Calculations on LaTiCu2Ga (I-4m2) with MS-PBEl yield a unit cell volume of 185.4 Å³ and a number of atoms in the cell of 10. Calculations on Ag$_{5}$Cu (P$\bar{3}$m1) with optB88-vdW yield a unit cell volume (Z = 1) of 100.5 Å³. With DFT-PBE, we obtain for Sn$_{7}$Si (P$\bar{4}$3m) a unit cell volume of 275.9 Å³, a number of formula units Z of 1 and a volume per atom of 34.49 Å³. Calculations on Cd$_{2}$AsI (P3m1) with PBE+D3(BJ) yield a unit cell volume of 132.8 Å³, a number of atoms in the cell of 4 and a volume per atom of 33.20 Å³. Calculations on CsRbCd$_{2}$Sb$_{2}$ (P4mm) with r²SCAN+rVV10 yield a unit cell volume of 209.5 Å³ and a number of atoms in the cell of 6. Calculations on In$_{3}$AlPAs$_{3}$ (P3m1) with PBE+D3 yield a unit cell volume (8 atoms) of 214.9 Å³. Calculations on iron palladium (R$\bar{3}$m) with SevenNet-l3i5 (machine-learned potential) yield a unit cell volume (hexagonal axes, 6 atoms) of 84.60 Å³ and a volume per atom of 14.10 Å³. Calculations on Ba$_{3}$SrNb$_{2}$O$_{9}$ (P$\bar{3}$m1) with r²SCAN+rVV10 yield a unit cell volume (15 atoms) of 231.6 Å³. With MACE-MPA-0 (machine-learned potential), we obtain for Sr$_{2}$Mo$_{2}$CP$_{2}$ (C2/m) a unit cell volume (14 atoms) of 279.5 Å³. With DFT-HSE06, we obtain for In$_{2}$TiF$_{6}$ (P$\bar{3}$m1) a unit cell volume (Z = 1) of 152.0 Å³. With r²SCAN+rVV10, we obtain for K$_{6}$HgSe$_{4}$ (P6$_{3}$mc) a unit cell volume (22 atoms) of 723.6 Å³ and a volume per atom of 32.89 Å³. With DFT-HSE06, we obtain for ScAlSi$_{2}$ (P$\bar{3}$m1) a unit cell volume of 141.8 Å³, a number of atoms in the cell of 8 and a volume per atom of 17.73 Å³.